First-principles data

At the DFT (r2SCAN) level, Pd$_{9}$Y$_{2}$Sb$_{3}$ (space group #15) shows a resistivity × MFP, worst axis of 38.1 ×10⁻¹⁶ Ω m².
At the DFT (r2SCAN) level, Zn$_{2}$AuHf$_{2}$ (space group #127) shows a resistivity × MFP, worst axis of 35.6 ×10⁻¹⁶ Ω m².
According to DFT (r2SCAN), La2CuSi (space group P21/m) has a resistivity × MFP, worst axis of 30.3 ×10⁻¹⁶ Ω m² and a current spin polarisation P of -15 %.
At the DFT (r2SCAN) level, InAu$_{2}$Mg$_{3}$ (space group #26) shows a resistivity × MFP, worst axis of 16.8 ×10⁻¹⁶ Ω m².
At the DFT (r2SCAN) level, Pt$_{5}$TaMg$_{4}$ (space group #123) shows a resistivity × MFP, worst axis of 14.6 ×10⁻¹⁶ Ω m².
According to DFT (r2SCAN), IrNi$_{3}$La$_{2}$Si$_{4}$ (space group #115) has a resistivity × MFP, worst axis of 39.8 ×10⁻¹⁶ Ω m².
According to DFT (r2SCAN), CuAu3Al (space group C2/m) has a resistivity × MFP, worst axis of 11.7 ×10⁻¹⁶ Ω m².
At the DFT (r2SCAN) level, In$_{3}$PdNi$_{2}$Mg$_{3}$ (space group #189) shows a resistivity × MFP, worst axis of 15.3 ×10⁻¹⁶ Ω m².
According to DFT (r2SCAN), Zn$_{3}$Ag$_{5}$ (space group #123) has a resistivity × MFP, worst axis of 10.1 ×10⁻¹⁶ Ω m².
According to DFT (r2SCAN), Sn$_{4}$Pd$_{3}$Rh (space group #6) has a resistivity × MFP, worst axis of 28.3 ×10⁻¹⁶ Ω m².
According to DFT (r2SCAN), Ru$_{3}$MgY$_{2}$ (space group #194) has a resistivity × MFP, worst axis of 20.9 ×10⁻¹⁶ Ω m² and a current spin polarisation P of -7 %.
At the DFT (r2SCAN) level, Ir$_{2}$Y$_{2}$Ca (space group #127) shows a resistivity × MFP, worst axis of 33.2 ×10⁻¹⁶ Ω m².
According to DFT (r2SCAN), SrRh$_{6}$SiBi$_{3}$ (space group #187) has a resistivity × MFP, worst axis of 29.1 ×10⁻¹⁶ Ω m².
At the DFT (r2SCAN) level, HfZrSb (space group I4/mmm) shows a resistivity × MFP, worst axis of 25.4 ×10⁻¹⁶ Ω m².
According to DFT (r2SCAN), Ti2S (space group Pnnm) has a resistivity × MFP, worst axis of 31.8 ×10⁻¹⁶ Ω m².
At the DFT (r2SCAN) level, Cu$_{4}$Sc$_{2}$YGe$_{2}$Si$_{2}$ (space group #71) shows a resistivity × MFP, worst axis of 49.1 ×10⁻¹⁶ Ω m².
At the DFT (r2SCAN) level, TiCu$_{2}$Sb (space group #123) shows a resistivity × MFP, worst axis of 20.3 ×10⁻¹⁶ Ω m².
At the DFT (r2SCAN) level, GaCr$_{2}$V$_{4}$ (space group #166) shows a resistivity × MFP, worst axis of 20.8 ×10⁻¹⁶ Ω m².
At the DFT (r2SCAN) level, LaRhCuSi2 (space group I-4m2) shows a resistivity × MFP, worst axis of 14.0 ×10⁻¹⁶ Ω m².
According to DFT (r2SCAN), Au$_{2}$Cu (space group #12) has a resistivity × MFP, worst axis of 10.2 ×10⁻¹⁶ Ω m².
At the DFT (r2SCAN) level, Sn$_{3}$PdLa$_{3}$ (space group #12) shows a resistivity × MFP, worst axis of 72.2 ×10⁻¹⁶ Ω m² and a current spin polarisation P of 9 %.
According to DFT (r2SCAN), Bi$_{4}$Rh$_{6}$Mg (space group #187) has a resistivity × MFP, worst axis of 24.7 ×10⁻¹⁶ Ω m².
At the DFT (r2SCAN) level, Ti$_{2}$Sc (space group #189) shows a resistivity × MFP, worst axis of 33.3 ×10⁻¹⁶ Ω m² and a current spin polarisation P of 33 %.
According to DFT (r2SCAN), vanadium-gallium (space group #63) has a resistivity × MFP, worst axis of 28.9 ×10⁻¹⁶ Ω m².
At the DFT (r2SCAN) level, SnAu$_{4}$Pd (space group #12) shows a resistivity × MFP, worst axis of 15.6 ×10⁻¹⁶ Ω m².
According to DFT (r2SCAN), Re$_{2}$Gd$_{2}$C$_{3}$ (space group #12) has a resistivity × MFP, worst axis of 42.2 ×10⁻¹⁶ Ω m².
According to DFT (r2SCAN), BiSn$_{3}$Au$_{4}$Sr$_{2}$ (space group #115) has a resistivity × MFP, worst axis of 28.2 ×10⁻¹⁶ Ω m².
At the DFT (r2SCAN) level, Ag7Au2In2Sn (space group Imm2) shows a resistivity × MFP, worst axis of 22.8 ×10⁻¹⁶ Ω m².
At the DFT (r2SCAN) level, Al$_{5}$CuY$_{6}$ (space group #65) shows a resistivity × MFP, worst axis of 29.4 ×10⁻¹⁶ Ω m².
At the DFT (r2SCAN) level, AuLaCa$_{2}$ (space group #62) shows a resistivity × MFP, worst axis of 40.7 ×10⁻¹⁶ Ω m² and a current spin polarisation P of 17 %.
At the DFT (r2SCAN) level, IrOsCsP$_{2}$ (space group #119) shows a resistivity × MFP, worst axis of 590 ×10⁻¹⁶ Ω m².
At the DFT (r2SCAN) level, RuMn$_{3}$ (space group #63) shows a resistivity × MFP, worst axis of 15.6 ×10⁻¹⁶ Ω m² and a current spin polarisation P of -5 %.